Crystal	Space group	Theory	Nearest neighbours (Cu–Ga) [Å]	Nearest neighbours (Ir–Ga) [Å]	Nearest neighbours (Sr–Ir) [Å]	Nearest neighbours (Sr–Cu) [Å]
Cu1 Ga4 Ir1 Sr2	Amm2, no. 38	r2SCAN	2.49	2.55	3.09	3.11